germanium disulfide in #122, P-for-S substitution, under the most favorable growth conditions for the defect by r2SCAN with HSE06 band edges -> formation energy with Fermi level at valence band top (charge +3) -0.19 eV, formation energy with Fermi level at valence band top (charge +2) 0.93 eV, formation energy with Fermi level at valence band top (charge +1) 0.52 eV, formation energy with Fermi level at valence band top (charge 0) 1.24 eV, formation energy with Fermi level at valence band top (charge -1) 3.15 eV
Li2CaP2O7 in #155 by r2SCAN with spin–orbit coupling -> valence spin splitting 8 meV, conduction spin splitting 0.00 meV
La4CoBiSb in #63 by r2SCAN+rVV10 -> permittivity at 633 nm (ε1) 6.5, permittivity at 633 nm (ε2) 13
Cd2Br3F in C2/m, at 300 K by r2SCAN+rVV10 -> median speed (heat carriers along the worst direction) 0.73 km/s, median lifetime (heat carriers along the worst direction) 25 ps